Simulation summary

- indium monotelluride [Fm-3m]: LDA cell volume 224.5 Å³, number of atoms in the cell 8, volume per atom 28.07 Å³
- NbRh [Pmma]: PET-OMAD-S (machine-learned potential) cell volume 61.56 Å³, number of atoms in the cell 4, volume per atom 15.39 Å³
- Cu2CdCl4 [P-42m]: r2SCAN cell volume (Z = 1) 163.8 Å³, volume per atom 23.41 Å³
- LaYCu2O4 [P-3m1]: r2SCAN cell volume 133.8 Å³, number of formula units Z 1
- TaW2 [Fmmm]: r2SCAN cell volume (Z = 4) 198.4 Å³, volume per atom 16.53 Å³
- PbBi2O4 [C2]: optB86b-vdW cell volume (56 atoms) 1035 Å³
- KBiO2 [C2/c]: r2SCAN cell volume 305.9 Å³, number of formula units Z 4
- IrTi7 [P2/m]: r2SCAN cell volume 131.4 Å³, number of formula units Z 1, volume per atom 16.42 Å³
- CuAs2O6 [C2/c]: r2SCAN+U cell volume (36 atoms) 357.8 Å³
- α-quartz-type gallium arsenate [P3_121]: SevenNet-0 (machine-learned potential) cell volume 262.8 Å³, number of formula units Z 3
- LuSc6Se8 [P6_3mc]: r2SCAN cell volume 658.8 Å³, number of formula units Z 2
- face-centered cubic lead: PBE cell volume 129.0 Å³, number of atoms in the cell 4
- SrLa2Te2F4 [I4/mmm]: BLYP cell volume 408.1 Å³, number of formula units Z 2, volume per atom 22.67 Å³
- Ir2NiSi6 [I4/mmm]: PBEsol cell volume 261.1 Å³, number of atoms in the cell 18, volume per atom 14.51 Å³
- PtAg3 [Pm-3m]: r2SCAN+SOC cell volume (Z = 1) 66.34 Å³
- AgHg2AlS4 [I-42m]: r2SCAN cell volume (16 atoms) 376.6 Å³, volume per atom 23.54 Å³
- NaLiPaCl6 [P-31c]: r2SCAN+rVV10 cell volume 461.2 Å³, number of formula units Z 2
- YCoGe [P4/nmm]: HSE06 cell volume 108.2 Å³, number of atoms in the cell 6
- C10H10N4O2 [P-1]: r2SCAN+rVV10 cell volume (Z = 2) 475.8 Å³
- silver: RPBE cell volume (4 atoms) 74.68 Å³
- Nb2AsP [Imm2]: MACE-MPA-0 (machine-learned potential) cell volume 132.0 Å³, number of atoms in the cell 8
- CdZnS2 [P3m1]: LDA cell volume 344.8 Å³, number of formula units Z 4
- Ir2Rh2Cu [Cm]: PET-OMat-S (machine-learned potential) cell volume (10 atoms) 138.3 Å³
- Hf4PtMg [C2/m]: SevenNet-l3i5 (machine-learned potential) cell volume (12 atoms) 247.0 Å³